Th8C7 (space group Fm-3m) | r2SCAN meta-GGA | ρ: 10.53 g/cm^3 | atomisation energy per atom: 7.11 eV atom⁻¹ | electronic DOS g(EF): 0.675 per eV per atom
N2SeS2O2 (space group C2/c) | r²SCAN+rVV10 | E above hull: 361 meV atom⁻¹ | atomisation energy per atom: 3.56 eV atom⁻¹ | ρ: 2.77 g/cm^3
HfZr2CoRh2Al3 (space group Amm2) | r2SCAN meta-GGA | second-order elastic constant C44: 63.0 GPa | second-order elastic constant C55: 83.4 GPa | second-order elastic constant C66: 87.2 GPa
Sr2Ag12Zn5 (space group R-3m) | r2SCAN meta-GGA | heat of formation: -0.1 eV atom⁻¹